We ran WC on TiNiSi2 (Pmn21) and found that its mean density of states in a window of roughly ±0.2 eV centred on E_F is 0.364 states/eV per atom.
When NaOCN (Ima2) is calculated with r2SCAN meta-GGA, the calculated band gap E_g is 5.4 eV.
When Cs₂NaTlF₆ (Fm3̄m) is calculated with r²SCAN+rVV10, the formation energy per atom is -2.7 eV atom⁻¹.
We ran DFT (PBE) on wurtzite mercury sulfide (remark: doubtful: it includes the strain energy of another functional's geometry) and found that its energy relative to zinc blende is 3.01 meV per atom.
We ran r²SCAN+rVV10 on KC₈Br (Cmmm) and found that its D_calc is 2.50 g/cm^3, its decomposition energy (negative if stable) is 45 meV per atom, its E_coh per atom is 6.76 eV atom⁻¹ and its DOS(E_F) is 0.00 per eV per atom.
When AgSb2F12 (P-1) is calculated with r²SCAN+rVV10, the D_calc is 4.69 g/cm^3, the decomposition energy (negative if stable) is -19 meV per atom and the E_coh per atom is 3.56 eV atom⁻¹.
We ran AMSET in r²SCAN on tetragonal PbTiO3 (P4mm) (temperature: 300, carriers: holes, doping: 19) and found that its AMSET hole drift mobility at T = 300 K is 47 cm² V⁻¹ s⁻¹, its Seebeck coefficient calculated with AMSET at 300 K and a hole concentration of 10¹⁹ cm⁻³ is 238 uV/K and its maximum p-type power factor at 300 K from AMSET is 12.3 μW/(cm K²).
When BaGa₂Si₂O₈ (C2/c) is calculated with r2SCAN meta-GGA, the calculated band gap E_g is 4.8 eV.
When CsInF4 (P4/mmm) is calculated with DFT (PBE), the formation energy per atom is -2.6 eV atom⁻¹.
When B2 TiOs is calculated with r2SCAN meta-GGA, the intrinsic resistivity at 300 K is 4 micro-ohm cm.
We ran r2SCAN meta-GGA on Na₃Cr₃Ti₂O₁₀ (Cm) and found that its D_calc is 3.84 g/cm^3, its decomposition energy (negative if stable) is 8 meV per atom and its E_coh per atom is 5.50 eV atom⁻¹.
When magnesium zirconate (R3c) (temperature: 300) is calculated with Boltzmann equation in PET-OMAD (on a structure that the potential relaxed and DFT didn't), the κ-weighted median phonon MFP (MLIP, BTE, 300 K) is 41.1 nm.